Calculated properties

Task: estimate the SevenNet-l3i5 (machine-learned potential) result for ordered Mg0.75Zn0.25O (Pm-3m, No. 221).
Answer: unit cell volume (8 atoms) 78.33 Å³ and volume per atom 9.791 Å³

Task: estimate the DFT-r2SCAN result for NbOsO4 (C2/m, No. 12).
Answer: unit cell volume (24 atoms) 270.0 Å³